Calculated properties

TiW2Mn [P4/nmm], (100) facet, 8.6-Å-thick slab by DFT (r2SCAN) => average nearest-neighbor distance 2.529 Å, slab thickness between the outermost nuclei 6.610 Å, minimum nearest-neighbour distance 2.405 Å
ZnTiWO6 [P-31c] by DFT (r2SCAN) => shear modulus μ 64.2 GPa, Young's modulus of elasticity 169 GPa, Poisson's ratio σ 0.32, calculated density 6.66 g/cm3, incompressibility K 146 GPa, elastic anisotropy index Aᵁ 1.2
Li2La2Rh4B [I4/mmm] by DFT (r2SCAN) => average Bader charge of Li 0.84 e, average Bader charge of La 1.30 e, average Bader charge of Rh -1.04 e, average Bader charge of B -0.12 e
LiAlTe2 [I-42d], N_Te by r²SCAN+rVV10 with HSE06 band edges (remark: further charges may be stable) => zero-phonon line for electron capture in charge state 0 2.50 eV, Franck–Condon relaxation energy on electron trapping by the 0 charge state 0.63 eV, mean phonon energy ħω for electron capture at q = 0 27 meV, lower-bound Huang-Rhys factor for capture of an electron by the defect with charge 0 23.5, classical electron capture barrier for charge state 0 1.41 eV, Eem (radiative e⁻ capture, initial charge 0) 1.88 eV
CeMgPt [P-62m], (0001) facet, top layer Mg3Pt2, then Ce3Pt by DFT (r2SCAN) => work function Φ 3.50 eV
CaMg3C4O12 [R32], Se_O (site 2 of 3), 1 out of 24 by DFT-PBEsol => calculated largest eigenvalue gap in the neighborhood of the Fermi level 3.065 eV, calculated energy separation between the highest filled and lowest empty states 3.065 eV
PdInBi [Cmcm] by r²SCAN+rVV10 => average volume per atom 23.2 A^3/atom
Y2Pd2Ag [P4/mbm] by DFT (r2SCAN) => bulk modulus B 91 GPa
Mn5O9F [P1] by r²SCAN+U+rVV10 => energy per unit area required to peel a layer from the bulk 21.4 meV Å⁻², E_exfol/atom 52 meV per atom, electrostatic potential step across the monolayer 0.13 eV, single-layer total magnetization 16 μB per formula unit
PbPtS3Se [C2/m], lattice parameters set to SnPtS3Se values by TASK => calculated Eg 0.38 eV
BeAg2SiTe4 [I-4] by TASK => orientationally averaged effective hole mass (harmonic average) 0.331 m0
MoSeS/Mo0.25W0.75Te2 bilayer by HSE06 with r²SCAN's spin-orbit shift => calculated band gap Eg of Mo0.25W0.75Te2 1.22 eV, calculated band gap Eg of MoSeS 1.94 eV
Mg2Rh3Si [Cmmm], (010) surface, 6.3 Å film by HLE17 => density of electronic states g(E) within roughly 0.2 eV on either side of the Fermi level 0.370 states/eV per atom
Mg5CuAu6 [Immm] by DFT (r2SCAN) => calculated Eg 0.00 eV
glassy Ge46Se34Si15Te5 by r²SCAN+rVV10 (remark: a learned potential made the glass; this method failed its lab check; its conductivities tend to be low) => κAF(100 K) 0.186 W/m·K, κAF(150 K) 0.201 W/m·K, κAF(200 K) 0.208 W/m·K, κAF(250 K) 0.212 W/m·K, κAF(400 K) 0.216 W/m·K, κAF(500 K) 0.217 W/m·K
PbSeBr6 [R-3] by r²SCAN+rVV10 => effective mass of conduction electrons within the a–b plane 0.62 m0, electron effective mass along c 0.91 m0
LiFeAs2O7 [C2] by r²SCAN+U (remark: without LO-TO splitting) => highest optical phonon frequency at Γ 922 cm-1
KLiCrCl6 [C2] by r²SCAN+U+rVV10 => effective density of states for holes at T = 300 K 2.8e+20 per cm³, E(VB) − E(VB−1) in the spin channel of the valence-band maximum 0.01 eV, depth of the opposite-spin valence-band top below the VBM 0.12 eV
Mg2ZnO3 [P-3m1], V_Zn, growth conditions giving the lowest defect formation energy by r²SCAN with HSE06 band edges => energy of formation for net charge +2 with the electron chemical potential at the VBM 3.63 eV, energy of formation for net charge -1 with the electron chemical potential at the VBM 4.58 eV, energy of formation for net charge -2 with the electron chemical potential at the VBM 5.71 eV
tetragonal Nb3B2(100)/Mn5Si3-type Ti5Si3(10-11) interface by r²SCAN+rVV10 => separation work 4.38 J m⁻², minimum atom–atom distance between film and substrate 2.09 Å, work function difference (Nb3B2 minus Ti5Si3) 0.354 eV
Ta2VPt [P4/mmm] by rev-vdW-DF2 => density of electronic states g(E) within roughly 0.2 eV on either side of the Fermi level 0.923 states/eV per atom, average vF 3.573 10⁵ m/s
HfNb9 [P4/mmm] by LDA+SOC => density of electronic states g(E) within roughly 0.2 eV on either side of the Fermi level 1.587 states/eV per atom
Ba3NiSb2O9 [P-3m1] by DFT (r2SCAN) => enthalpy of formation -2.25 eV per atom
RbPt2Se3 [R-3m], neutral Pt vacancy (4-fold site), 24-atom cell by DFT (LDA) => calculated energy separation between the highest filled and lowest empty states 0.000 eV
C12H12N6O4 [P-1] by r²SCAN+rVV10 shifted to the HSE06 gap => direct absorption onset at α = 1 μm⁻¹ 4.06 eV, calculated onset–gap separation (E_onset − E_gap) 0.06 eV, direct absorption onset at α = 10 μm⁻¹ 4.40 eV, direct-transition absorption coefficient α(589 nm) 0.00 per μm, ideal solar cell efficiency for a 0.5 μm thick absorber with direct absorption only 0.0 %
TiWTaC3 [Imm2] by PBEsol+DMFT => largest long-lived d-shell local moment in the paramagnetic state 0.085 μB, largest instantaneous d-shell moment m_inst 1.508 μB, mass enhancement factor 1.028
CaSnI4 [P2/m] by hybrid DFT (HSE06) => calculated Eg 3.03 eV
InSb-IV [Cmcm], +1.2% [100] uniaxial strain by DFT-PBEsol => a 6.093 Å, cell length b 6.224 Å, cell parameter along the c axis 17.27 Å, calculated density 7.199 g/cm3, average nearest-neighbor distance 2.996 Å, d_min(In–first shell) 3.013 Å; vs observed: unstrained InSb (F-43m): density = 5.775 g/cm³ (298 K)
ScSb3Te6 [R-3m], V_Sb by r²SCAN+rVV10 with HSE06 band edges => (+/3−) CTL above the VBM 0.36 eV, (+/3−) CTL below the CBM 0.62 eV
AgHfZn4 [P6/mmm] by rev-vdW-DF2 => density of electronic states g(E) within roughly 0.2 eV on either side of the Fermi level 0.391 states/eV per atom
Cr(SO4)F [P-1] by r²SCAN+U => stiffness coefficient c45 -20.9 GPa, stiffness coefficient c46 -14.3 GPa, stiffness coefficient c56 7.4 GPa
Cs4RbNaBi2 [P-6m2] by r²SCAN+rVV10 => average electron effective mass 0.16 m0